First-principles data

Within r²SCAN, Al2CHf3Ni (space group Fd-3m) is found to have a quadrupole coupling size (Ni) of 3.05 MHz, a highest NQR line (Ni) of 1.52 MHz, a field gradient Vzz (Al) of -0.06 ×10²¹ V/m², a field gradient's asymmetry (Al) of 0.00, a quadrupole coupling size (Al) of 0.212 MHz and a highest NQR line (Al) of 0.063 MHz.

Within r²SCAN, CsLaSiO4 (space group P21/m) is found to have a quadrupole coupling size (La) of 55.5 MHz, a highest NQR line (La) of 10.8 MHz, a field gradient Vzz (Si) of -1.74 ×10²¹ V/m² and a field gradient's asymmetry (Si) of 0.17.

Within r2SCAN+rVV10, Rb2KAg3As2 (space group R-3m) is found to have a quadrupole coupling size (As) of 27.3 MHz and a highest NQR line (As) of 13.7 MHz.

Within r2SCAN+rVV10, CuPbTe3Y (space group Cmcm) is found to have a quadrupole coupling size (Cu) of 4.12 MHz and a highest NQR line (Cu) of 2.07 MHz.

Within r²SCAN, NiSrZn2 (space group R-3m) is found to have a quadrupole coupling size (Ni) of 7.86 MHz, a highest NQR line (Ni) of 3.93 MHz, a field gradient Vzz (Zn) of 8.26 ×10²¹ V/m², a field gradient's asymmetry (Zn) of 0.00, a quadrupole coupling size (Zn) of 24.4 MHz and a highest NQR line (Zn) of 7.31 MHz.

CTiV2 (space group Cmcm) was studied in r²SCAN, where its quadrupole coupling size (V) equals 2.63 MHz, its highest NQR line (V) equals 0.549 MHz, its field gradient Vzz (C) equals 0.78 ×10²¹ V/m² and its field gradient's asymmetry (C) equals 0.37.

Within r²SCAN, Al2AuCr (space group P4/mmm) is found to have a quadrupole coupling size (Al) of 5.26 MHz and a highest NQR line (Al) of 1.56 MHz.

Ca2Pt3InSi4 (space group P-4m2) was studied in r²SCAN, where its quadrupole coupling size (In) equals 141 MHz and its highest NQR line (In) equals 23.5 MHz.

GaSrZn (space group Imm2) was studied in r²SCAN, where its quadrupole coupling size (Ga) equals 19.8 MHz and its highest NQR line (Ga) equals 9.91 MHz.

Within r²SCAN, Ba2O6RhSr (space group Fm-3m) is found to have a quadrupole coupling size (Sr) of 0.073 MHz, a highest NQR line (Sr) of 0.012 MHz, a field gradient Vzz (Rh) of -0.059 ×10²¹ V/m², a field gradient's asymmetry (Rh) of 0.00, a field gradient Vzz (O) of 6.06 ×10²¹ V/m² and a field gradient's asymmetry (O) of 0.00.

Within r²SCAN, TiV2Al4 (space group I4/mmm) is found to have a quadrupole coupling size (V) of 7.89 MHz, a highest NQR line (V) of 1.69 MHz, a field gradient Vzz (Al) of -2.91 ×10²¹ V/m², a field gradient's asymmetry (Al) of 0.25, a quadrupole coupling size (Al) of 10.3 MHz and a highest NQR line (Al) of 3.06 MHz.

Within r²SCAN, GeHfZn (space group I4/mmm) is found to have a quadrupole coupling size (Zn) of 8.03 MHz, a highest NQR line (Zn) of 2.37 MHz, a field gradient Vzz (Ge) of 4.29 ×10²¹ V/m², a field gradient's asymmetry (Ge) of 0.00, a quadrupole coupling size (Ge) of 20.3 MHz and a highest NQR line (Ge) of 3.38 MHz.

Within r2SCAN+rVV10, Cs3Pa3Te8Zr (space group R-3m) is found to have a quadrupole coupling size (Zr) of 1.79 MHz and a highest NQR line (Zr) of 0.536 MHz.

Within r²SCAN, NiCu (space group I41/amd) is found to have a quadrupole coupling size (Cu) of 4.26 MHz and a highest NQR line (Cu) of 2.13 MHz.

C6H6BrNO (space group P2_1/c) was studied in r2SCAN+rVV10, where its quadrupole coupling size (N) equals 1.63 MHz, its highest NQR line (N) equals 1.32 MHz, its field gradient Vzz (Br) equals 77.3 ×10²¹ V/m², its field gradient's asymmetry (Br) equals 0.10, its quadrupole coupling size (Br) equals 577 MHz and its highest NQR line (Br) equals 289 MHz.

Within r²SCAN, O5ScSr2Zn (space group Cmc2_1) is found to have a quadrupole coupling size (Sc) of 16.0 MHz and a highest NQR line (Sc) of 3.30 MHz.